DFT results

MACE-MPA-0 (machine-learned potential) gives lanthanum lutetium silver oxide (La3LuAg4O4) (space group I4mm) a maximum phonon frequency at Γ (simulation cell) of 517.8 cm⁻¹.
GGA-PBEsol gives In2AlGaNSb3 (space group Pmm2) a maximum phonon frequency at Γ (simulation cell) of 482.6 cm⁻¹.